crystal  symmetry  functional  remark  result  expt.
Ca₃Pd₂Au₂Ge₄  Immm, No. 71  r²SCAN  -  formation energy relative to the convex hull 31 meV/atom; cohesive energy 4.08 eV/atom; total density of states (TDOS) at EF 0.48 per eV per atom; Sommerfeld constant without mass enhancement 12.3 mJ/(mol K²); calculated density 7.31 g/cc; DFT+SOC formation energy -0.740 eV/atom  -
Sc₄AgInAl₂  R3̄m, No. 166  r²SCAN  -  formation energy relative to the convex hull 37 meV/atom; cohesive energy 3.99 eV/atom; total density of states (TDOS) at EF 0.74 per eV per atom; Sommerfeld constant without mass enhancement 13.92 mJ/(mol K²); calculated density 4.65 g/cc  -
Ba₂PdAg₃  Fmmm, No. 69  r²SCAN  -  formation energy relative to the convex hull 24 meV/atom; cohesive energy 3.15 eV/atom; total density of states (TDOS) at EF 0.38 per eV per atom; Sommerfeld constant without mass enhancement 5.40 mJ/(mol K²); calculated density 6.79 g/cc  -
U₃Si₂C₂  I4/mmm, No. 139  r²SCAN  -  formation energy relative to the convex hull 0.0 meV/atom; cohesive energy 6.25 eV/atom; total density of states (TDOS) at EF 0.55 per eV per atom; Sommerfeld constant without mass enhancement 9.10 mJ/(mol K²); calculated density 11.07 g/cc; DFT+SOC formation energy -0.426 eV/atom  -
Co₅Si₂B  I4/mcm, No. 140  r²SCAN  -  formation energy relative to the convex hull 27 meV/atom; cohesive energy 5.19 eV/atom; total density of states (TDOS) at EF 0.46 per eV per atom; Sommerfeld constant without mass enhancement 8.64 mJ/(mol K²); calculated density 7.56 g/cc  -
Mg₅Ni  C2/m, No. 12  r²SCAN  -  formation energy relative to the convex hull 40 meV/atom; cohesive energy 2.22 eV/atom; total density of states (TDOS) at EF 0.32 per eV per atom; Sommerfeld constant without mass enhancement 4.56 mJ/(mol K²); calculated density 2.59 g/cc  -
filled skutterudite SrOs₄Sb₁₂  -  r²SCAN  -  formation energy relative to the convex hull 0.0 meV/atom; cohesive energy 4.02 eV/atom; total density of states (TDOS) at EF 0.87 per eV per atom; Sommerfeld constant without mass enhancement 34.8 mJ/(mol K²); calculated density 9.28 g/cc; DFT+SOC formation energy -0.202 eV/atom  Sommerfeld coefficient 44 mJ/(mol K²) (filled skutterudite, C/T extrapolated to 0 K)
CeCu₂Si₂  I4/mmm, No. 139  r²SCAN  -  formation energy relative to the convex hull 0.0 meV/atom; cohesive energy 4.83 eV/atom; total density of states (TDOS) at EF 0.42 per eV per atom; Sommerfeld constant without mass enhancement 5.00 mJ/(mol K²); calculated density 6.55 g/cc  Sommerfeld coefficient 1000 mJ/(mol K²) (ThCr2Si2 type)
SrAu₃In₆  P2₁/m, No. 11  r²SCAN  -  formation energy relative to the convex hull 51 meV/atom; cohesive energy 3.05 eV/atom; total density of states (TDOS) at EF 0.40 per eV per atom; Sommerfeld constant without mass enhancement 9.5 mJ/(mol K²); calculated density 9.34 g/cc; DFT+SOC formation energy -0.415 eV/atom  -
Pd₈AlP₂  C2/m, No. 12  r²SCAN  -  formation energy relative to the convex hull 50 meV/atom; cohesive energy 4.49 eV/atom; total density of states (TDOS) at EF 0.32 per eV per atom; Sommerfeld constant without mass enhancement 8.4 mJ/(mol K²); calculated density 9.64 g/cc  -
Zn₅Al  Amm2, No. 38  r²SCAN  -  formation energy relative to the convex hull 43 meV/atom; cohesive energy 1.78 eV/atom; total density of states (TDOS) at EF 0.26 per eV per atom; Sommerfeld constant without mass enhancement 3.66 mJ/(mol K²); calculated density 6.56 g/cc  -
Fe2Pt  P63/mmc  r²SCAN  -  formation energy relative to the convex hull 121 meV/atom; cohesive energy 5.13 eV/atom; total density of states (TDOS) at EF 0.51 per eV per atom; Sommerfeld constant without mass enhancement 3.60 mJ/(mol K²); calculated density 13.11 g/cc; DFT+SOC formation energy -0.120 eV/atom  -
La3PdGa3Ge2  P-62m  r²SCAN  -  formation energy relative to the convex hull 91 meV/atom; cohesive energy 4.39 eV/atom; total density of states (TDOS) at EF 0.40 per eV per atom; Sommerfeld constant without mass enhancement 8.46 mJ/(mol K²); calculated density 7.11 g/cc  -
W2Mo  C2/m  r²SCAN  -  formation energy relative to the convex hull 10 meV/atom; cohesive energy 7.18 eV/atom; total density of states (TDOS) at EF 0.42 per eV per atom; Sommerfeld constant without mass enhancement 2.94 mJ/(mol K²); calculated density 16.21 g/cc; DFT+SOC formation energy 0.011 eV/atom  -
YAu₂Ga₂  I4/mmm, No. 139  r²SCAN  -  formation energy relative to the convex hull 29 meV/atom; cohesive energy 3.97 eV/atom; total density of states (TDOS) at EF 0.41 per eV per atom; Sommerfeld constant without mass enhancement 4.85 mJ/(mol K²); calculated density 10.56 g/cc; DFT+SOC formation energy -0.655 eV/atom  -
Y₅Sb₄As  I4/mmm, No. 139  r2SCAN+rVV10  -  formation energy relative to the convex hull 25 meV/atom; cohesive energy 5.06 eV/atom; total density of states (TDOS) at EF 0.11 per eV per atom; Sommerfeld constant without mass enhancement 2.5 mJ/(mol K²); calculated density 5.85 g/cc; DFT+SOC formation energy -1.468 eV/atom  -
CrSbSe4  C2/m  r2SCAN+rVV10  -  formation energy relative to the convex hull 18 meV/atom; cohesive energy 3.36 eV/atom; total density of states (TDOS) at EF 0.19 per eV per atom; Sommerfeld constant without mass enhancement 2.70 mJ/(mol K²); calculated density 5.67 g/cc; DFT+SOC formation energy -0.467 eV/atom  -
Co₈Rh  I4/mmm, No. 139  r²SCAN  -  formation energy relative to the convex hull 16 meV/atom; cohesive energy 4.80 eV/atom; total density of states (TDOS) at EF 0.72 per eV per atom; Sommerfeld constant without mass enhancement 15.21 mJ/(mol K²); calculated density 9.39 g/cc  -
Y₈Pd₂₄Al  Pm3̄m, No. 221  r²SCAN  -  formation energy relative to the convex hull 0.0 meV/atom; cohesive energy 5.01 eV/atom; total density of states (TDOS) at EF 0.20 per eV per atom; Sommerfeld constant without mass enhancement 15.2 mJ/(mol K²); calculated density 9.62 g/cc  -
Mg₆Pd₂Bi  Immm, No. 71  r²SCAN  -  formation energy relative to the convex hull 90 meV/atom; cohesive energy 2.66 eV/atom; total density of states (TDOS) at EF 0.36 per eV per atom; Sommerfeld constant without mass enhancement 7.65 mJ/(mol K²); calculated density 4.92 g/cc; DFT+SOC formation energy -0.346 eV/atom  -
IrPdSi₂  Pmc2₁, No. 26  r²SCAN  -  formation energy relative to the convex hull 21 meV/atom; cohesive energy 5.80 eV/atom; total density of states (TDOS) at EF 0.20 per eV per atom; Sommerfeld constant without mass enhancement 1.88 mJ/(mol K²); calculated density 10.15 g/cc; DFT+SOC formation energy -0.650 eV/atom  -
LaCuZn  P6̄m2, No. 187  r²SCAN  -  formation energy relative to the convex hull 20 meV/atom; cohesive energy 3.38 eV/atom; total density of states (TDOS) at EF 0.78 per eV per atom; Sommerfeld constant without mass enhancement 5.49 mJ/(mol K²); calculated density 6.86 g/cc  -
TaVGaC  P63mc  r²SCAN  -  formation energy relative to the convex hull 20 meV/atom; cohesive energy 6.33 eV/atom; total density of states (TDOS) at EF 0.45 per eV per atom; Sommerfeld constant without mass enhancement 4.20 mJ/(mol K²); calculated density 9.98 g/cc; DFT+SOC formation energy -0.565 eV/atom  -
Na₂Hf₂ZrS₆  C2/m, No. 12  r²SCAN  -  formation energy relative to the convex hull 8 meV/atom; cohesive energy 5.25 eV/atom; total density of states (TDOS) at EF 0.34 per eV per atom; Sommerfeld constant without mass enhancement 8.8 mJ/(mol K²); calculated density 4.87 g/cc; DFT+SOC formation energy -1.764 eV/atom  -
K₂BaInAs₂  Pmc2₁, No. 26  r2SCAN+rVV10  -  formation energy relative to the convex hull 37 meV/atom; cohesive energy 2.92 eV/atom; total density of states (TDOS) at EF 0.22 per eV per atom; Sommerfeld constant without mass enhancement 3.12 mJ/(mol K²); calculated density 4.15 g/cc  -
Ta₆AlSn  Pm3̄, No. 200  r²SCAN  -  formation energy relative to the convex hull 61 meV/atom; cohesive energy 6.93 eV/atom; total density of states (TDOS) at EF 1.44 per eV per atom; Sommerfeld constant without mass enhancement 27.04 mJ/(mol K²); calculated density 14.21 g/cc; DFT+SOC formation energy -0.114 eV/atom  -
V12CrAl3  Pmmm  r²SCAN  -  formation energy relative to the convex hull 78 meV/atom; cohesive energy 4.53 eV/atom; total density of states (TDOS) at EF 0.79 per eV per atom; Sommerfeld constant without mass enhancement 29.6 mJ/(mol K²); calculated density 5.70 g/cc  -
Fe₃Rh₂Pd  P4/mmm, No. 123  r²SCAN  -  formation energy relative to the convex hull 54 meV/atom; cohesive energy 4.99 eV/atom; total density of states (TDOS) at EF 0.65 per eV per atom; Sommerfeld constant without mass enhancement 9.24 mJ/(mol K²); calculated density 9.75 g/cc  -
Sc₂Pt₅Au  Pbam, No. 55  r²SCAN  -  formation energy relative to the convex hull 0.0 meV/atom; cohesive energy 6.05 eV/atom; total density of states (TDOS) at EF 0.41 per eV per atom; Sommerfeld constant without mass enhancement 7.68 mJ/(mol K²); calculated density 16.33 g/cc; DFT+SOC formation energy -1.040 eV/atom  -
CeMnIrSi₂  I4̄m2, No. 119  r²SCAN  -  formation energy relative to the convex hull 0.0 meV/atom; cohesive energy 5.64 eV/atom; total density of states (TDOS) at EF 0.67 per eV per atom; Sommerfeld constant without mass enhancement 7.90 mJ/(mol K²); calculated density 8.64 g/cc; DFT+SOC formation energy -0.903 eV/atom  -
Dy₂Sb₅  P2₁/m, No. 11  r2SCAN+rVV10  4f levels left out  formation energy relative to the convex hull 13 meV/atom; total density of states (TDOS) at EF 0.22 per eV per atom; Sommerfeld constant without mass enhancement 3.57 mJ/(mol K²); calculated density 7.90 g/cc; DFT+SOC formation energy -0.782 eV/atom  -
La₃Pd₄In₂  C2/m, No. 12  r²SCAN  -  formation energy relative to the convex hull 53 meV/atom; cohesive energy 4.49 eV/atom; total density of states (TDOS) at EF 0.63 per eV per atom; Sommerfeld constant without mass enhancement 13.41 mJ/(mol K²); calculated density 8.29 g/cc  -